Computed values

When tetragonal Y2Sc2Si2O in I4/mmm is calculated with r2SCAN, the Y 4d projected DOS at the Fermi level (states/eV per Y atom) is 0.50, the Sc 3d projected DOS at the Fermi level (states/eV per Sc atom) is 0.56, the Si 3p projected DOS at the Fermi level (states/eV per Si atom) is 0.15 and the O 2p projected DOS at the Fermi level (states/eV per O atom) is 0.033.
When NdMn6Ge6 in P6/mmm is calculated with r2SCAN, the maximum atomic-sphere spin moment excluding 4f moments is 2.51 μ_B and the energy of the most stable non-altermagnetic spin configuration with respect to the most stable altermagnetic one is -125 meV per magnetic atom.
We ran r2SCAN on hexagonal Mg2Ag in P-62m and found that its shortest Mg–Ag bond length is 2.79 Å.
When a (0 0 1)-oriented monoclinic Hf4CuSi4 surface in C2/m is calculated with the study of adsorption in the RPA (on RPBE's orbitals and structures), the RPA site-preference energy of CO (top minus best other site) is 0.24 eV.
We ran optB88-vdW on neutral Li in an interstitial position in trigonal GaAlTeSe in P3m1 (48-atom host supercell, chemical potentials taken from the elemental phases) (remark: doubtful: it includes the strain energy of another functional's geometry) and found that its formation energy is -0.12 eV.
We ran r2SCAN+rVV10 with HSE06 band edges on a Sb-site vacancy in rhombohedral GaAlSb2 in R3m (3a site (0, 0, 0.63), most favorable growth conditions for the defect) and found that its energy of formation for net charge +3 with the electron chemical potential at the VBM is 3.08 eV, its energy of formation for net charge +2 with the electron chemical potential at the VBM is 3.19 eV, its energy of formation for net charge -1 with the electron chemical potential at the VBM is 3.48 eV, its energy of formation for net charge -2 with the electron chemical potential at the VBM is 4.02 eV and its energy of formation for net charge -3 with the electron chemical potential at the VBM is 4.65 eV.
We ran r2SCAN on Dy5NiPb3 in P63/mcm and found that its bulk modulus B is 64 GPa.
When cubic CaRh2 in Fd-3m is calculated with r2SCAN, the rms vibrational amplitude of calcium along a single axis at T = 298 K is 0.088 Å and the rms vibrational amplitude of rhodium along a single axis at T = 298 K is 0.080 Å.
We ran r2SCAN on orthorhombic CuZnSnO4 in Imma (at 300 kelvin) and found that its third-order force as a percentage of the second-order force for classical thermal displacements is 17, its four-phonon percentage of the total scattering rate of heat-carrying phonons is 5 and its percentage of lattice thermal conductivity from wave-like tunnelling is 2.
We ran HSE06 + spin-orbit coupling on electrons in Cu2In2Se3S in C2 and found that its (PF/τ)_max (300 K) is 1.2 ×10¹⁰ W/(m K² s), its (PF/τ)_max (600 K) is 3.3 ×10¹⁰ W/(m K² s) and its (PF/τ)_max (900 K) is 6.0 ×10¹⁰ W/(m K² s).
When monoclinic C13H18N2O in P2_1 is calculated with r2SCAN+rVV10, the hole effective mass at 2° from the c axis is 6.0 mₑ, the b-axis hole effective mass is 16 mₑ and the mh at 2° to the (100) plane normal is 25 mₑ.
We ran r2SCAN shifted to the HSE06 gap on CdSO3-II in P21/c and found that its RI (long-wavelength limit) is 1.75, its clamped-ion dielectric permittivity ε(∞) is 3.08, its refractive index at a wavelength of 589 nm is 1.78, its Δn (long-wavelength limit) is 0.054, its double refraction for 589 nm light is 0.056 and its Abbe value is 42.
We ran HSE06 on orthorhombic SrLaAgS3 in Pnma and found that its calculated lowest direct bandgap is 2.44 eV and its calculated SOC-corrected band gap is 2.43 eV.
We ran spin-polarised G0W0 from r2SCAN (with r2SCAN+U's spin-orbit coupling added) on CrRuP in Pnma (start: r²SCAN) and found that its conduction band edge spin splitting (r2SCAN+G0W0 with SOC) is 0.00 eV and its E(lowest empty d) − E_CBM (G₀W₀/r²SCAN + SOC) is 0.00 eV.
When zircon-type CaCrO4 is calculated with HSE06 with spin-orbit coupling, the Eg,dir − Eg (HSE06+SOC) is 0.00 eV and the SOC-induced band gap narrowing (HSE06) is 0.00 eV.
When amorphous 48Ta2O5-14.6Al2O3-29.3ZrO2-8.1BaO (mol%) is calculated with r2SCAN+rVV10 (remark: a learned potential made the glass; this method failed its lab check; its conductivities tend to be low), the AF thermal conductivity at 100 K is 0.366 W/(m K), the AF thermal conductivity at 150 K is 0.501 W/(m K), the AF thermal conductivity at 200 K is 0.600 W/(m K), the AF thermal conductivity at 250 K is 0.673 W/(m K), the AF thermal conductivity at 400 K is 0.800 W/(m K) and the AF thermal conductivity at 500 K is 0.843 W/(m K).